Simulation summary

Calculations on V_Sb in Ga2SbP (I-42d) with HSE06 (remark: further charges may be stable) yield an E(+3/+1) - E_VBM of 0.12 eV, an E_CBM - E(+3/+1) of 1.47 eV, an E(+1/-1) - E_VBM of 0.81 eV, an E_CBM - E(+1/-1) of 0.79 eV, an E(-1/-3) - E_VBM of 1.34 eV and an E_CBM - E(-1/-3) of 0.26 eV.
With HSE06, we obtain for Ge_P in LaAs2P3 (P2_1/m) (4f position, fractional coordinates 0.38, 0.59, 0.02) an E(0/-1) - E_VBM of 0.02 eV and an E_CBM - E(0/-1) of 0.07 eV.
Calculations on V_Rb in Pt3Rb2S4 (Fmmm) with r²SCAN+rVV10 with HSE06 band edges (remark: further charges may be stable) yield an E(0/-1) - E_VBM of 0.45 eV and an E_CBM - E(0/-1) of 1.91 eV.
With r²SCAN with HSE06 band edges, we obtain for Li_Be in Be4Te3Se (P-4m2) (2g site at (0, 0.5, 0.61)) an E(0/-1) - E_VBM of 0.10 eV and an E_CBM - E(0/-1) of 2.53 eV.
Calculations on Te_Zn in Zn5TeSe4 (I-4m2) (site multiplicity 4, Wyckoff letter e, coordinates 0 0 0.19) with DD-RSH-CAM (remark: further charges may be stable) yield an E(+2/+1) - E_VBM of 0.59 eV, an E_CBM - E(+2/+1) of 2.02 eV, an E(+1/0) - E_VBM of 0.89 eV, an E_CBM - E(+1/0) of 1.71 eV, an E(0/-2) - E_VBM of 2.17 eV and an E_CBM - E(0/-2) of 0.44 eV.
Calculations on N on Se's site in InSiSe3 (P-31m) with r²SCAN+rVV10 with HSE06 band edges yield an E(+1/-1) - E_VBM of 1.04 eV and an E_CBM - E(+1/-1) of 0.60 eV.
With DD-RSH-CAM, we obtain for P on Ga's site in GaAlP2 (R3m) an E(+2/+1) - E_VBM of 1.32 eV, an E_CBM - E(+2/+1) of 1.06 eV, an E(+1/0) - E_VBM of 1.41 eV, an E_CBM - E(+1/0) of 0.96 eV, an E(0/-1) - E_VBM of 2.29 eV and an E_CBM - E(0/-1) of 0.08 eV.
With HSE06, we obtain for Fe_Li in HgLiCsTe2 (I-4m2) (remark: further charges may be stable) an E(+2/+1) - E_VBM of 0.01 eV and an E_CBM - E(+2/+1) of 1.49 eV.
With r²SCAN with HSE06 band edges, we obtain for Cr_Ga in SnGaBaH (P3m1) an E(0/-1) - E_VBM of 0.04 eV, an E_CBM - E(0/-1) of 0.78 eV, an E(-1/-2) - E_VBM of 0.77 eV and an E_CBM - E(-1/-2) of 0.05 eV.
Calculations on S vacancy in AgPbAsS3 (P21/c) (site 4e at 0.28 0.05 0.16) with r²SCAN with HSE06 band edges (remark: further charges may be stable) yield an E(+2/0) - E_VBM of 0.81 eV and an E_CBM - E(+2/0) of 1.28 eV.
With HSE06, we obtain for Y_Sr in NaCl-type SrO (remark: further charges may be stable) an E(+1/0) - E_VBM of 4.77 eV and an E_CBM - E(+1/0) of 0.02 eV.
Calculations on Pm_Hg in CdHg2MgTe4 (I-42m) with r²SCAN+rVV10 with HSE06 band edges (remark: 4f levels left out) yield an E(+1/0) - E_VBM of 1.11 eV and an E_CBM - E(+1/0) of 0.01 eV.
Calculations on F on O's site next to interstitial N in monoclinic HfO2 (P21/c) with r2SCAN (remark: F_O–N_i(-2) can rearrange into a lower defect; F_O–N_i can rearrange into a lower defect) yield an E(0/-2) - E_VBM of 2.48 eV.
Calculations on Al on Cu's site in Cu2Al2Se3S (C2) with r²SCAN with HSE06 band edges yield an E(+2/0) - E_VBM of 1.65 eV and an E_CBM - E(+2/0) of 0.81 eV.
Calculations on Ge vacancy in ScGeSbO6 (P42nm) with r²SCAN with HSE06 band edges yield an E(0/-3) - E_VBM of 1.60 eV, an E_CBM - E(0/-3) of 2.19 eV, an E(-3/-4) - E_VBM of 1.98 eV and an E_CBM - E(-3/-4) of 1.81 eV.
With DD-RSH-CAM, we obtain for V on Bi's site in Bi4V2O11 (P-1) (site 2i at 0.26 0.09 0.35) (remark: further charges may be stable) an E(+2/+1) - E_VBM of 1.87 eV and an E_CBM - E(+2/+1) of 2.18 eV.
With HSE06, we obtain for V_P in Cu2P7 (C2/m) (8j, frac. coords. 0.02 0.25 0.58) (remark: further charges may be stable) an E(+1/0) - E_VBM of 0.49 eV, an E_CBM - E(+1/0) of 0.80 eV, an E(0/-1) - E_VBM of 1.06 eV and an E_CBM - E(0/-1) of 0.23 eV.
With r²SCAN+rVV10 with HSE06 band edges, we obtain for Mn on In's site in InAl2As3 (Cc) an E(0/-1) - E_VBM of 0.38 eV and an E_CBM - E(0/-1) of 1.66 eV.
With HSE06, we obtain for K on Ba's site in Ba2InSbSe5 (Cmc21) (site 4a at 0 0.13 0.38) (remark: By its imaginary polar vibration the perfect crystal would distort at 0 K, and these numbers are for the undistorted form) an E(0/-1) - E_VBM of 0.00 eV and an E_CBM - E(0/-1) of 1.48 eV.
Calculations on silver-site holmium in K2AgAs3Se6 (P2_1/c, no. 14) with HSE06 (remark: further charges may be stable; 4f levels left out) yield an E(+2/0) - E_VBM of 0.74 eV and an E_CBM - E(+2/0) of 1.40 eV.
Calculations on Si_N in sodalite-type Mg4P6N12S with HSE06 yield an E(+3/+2) - E_VBM of 0.68 eV, an E_CBM - E(+3/+2) of 5.67 eV, an E(+2/+1) - E_VBM of 1.12 eV, an E_CBM - E(+2/+1) of 5.23 eV, an E(+1/0) - E_VBM of 3.33 eV and an E_CBM - E(+1/0) of 3.02 eV.
Calculations on the O_N-O_i associate in β-Si3N4 (P6_3/m) with PBE0 yield an E(0/-1) - E_VBM of 1.68 eV and an E(-1/-3) - E_VBM of 5.94 eV.
With HSE06, we obtain for W on Nb's site in Li8TaNb7O24 (R3) (site 9b at 0.17 0.83 0.11) an E(+1/0) - E_VBM of 4.18 eV and an E_CBM - E(+1/0) of 0.95 eV.
Calculations on La_Sr in SrSeO3 (P2_1/m) with r²SCAN with HSE06 band edges yield an E(+1/-1) - E_VBM of 3.58 eV and an E_CBM - E(+1/-1) of 1.56 eV.
Calculations on the Ca_Zr-Cl_O associate in m-ZrO2 with HSE06 (remark: the host may rearrange around Ca_Zr–Cl_O(+2); a lower state of Ca_Zr–Cl_O(+2) may be missing; the host may rearrange around Ca_Zr–Cl_O(+1)) yield an E(+2/+1) - E_VBM of 0.59 eV and an E_CBM - E(+2/+1) of 4.62 eV.
Calculations on Li on Mg's site in MgAl2SiN4 (I-42m) with r²SCAN with HSE06 band edges (remark: further charges may be stable) yield an E(0/-1) - E_VBM of 1.39 eV and an E_CBM - E(0/-1) of 3.10 eV.
Calculations on Cu_Ba in Cu2BaGeS4 (P3_121) with r²SCAN with HSE06 band edges (remark: further charges may be stable) yield an E(-1/-3) - E_VBM of 2.12 eV and an E_CBM - E(-1/-3) of 0.26 eV.
With r²SCAN+rVV10 with HSE06 band edges, we obtain for Te on Bi's site in SrMg2Bi2 (P-3m1) an E(+1/0) - E_VBM of 1.12 eV and an E_CBM - E(+1/0) of 0.00 eV.
Calculations on Si_i in β-NaFeO2-type MgSiN2 with r²SCAN with HSE06 band edges yield an E(0/-1) - E_VBM of 3.92 eV, an E_CBM - E(0/-1) of 1.61 eV, an E(-1/-2) - E_VBM of 4.39 eV and an E_CBM - E(-1/-2) of 1.14 eV.
Calculations on H_i in Ga3CuAs2Se2 (P-4m2) with r²SCAN with HSE06 band edges yield an E(+1/-1) - E_VBM of 0.83 eV and an E_CBM - E(+1/-1) of 0.14 eV.
Calculations on In vacancy in InGaN2 (Pmc21) with HSE06 yield an E(+3/+2) - E_VBM of 0.74 eV, an E_CBM - E(+3/+2) of 0.84 eV, an E(0/-1) - E_VBM of 1.15 eV, an E_CBM - E(0/-1) of 0.44 eV, an E(-1/-2) - E_VBM of 1.57 eV and an E_CBM - E(-1/-2) of 0.02 eV.
With r²SCAN with HSE06 band edges, we obtain for Mg on In's site in InAlN2 (I-42d) (remark: further charges may be stable) an E(0/-1) - E_VBM of 0.59 eV and an E_CBM - E(0/-1) of 1.94 eV.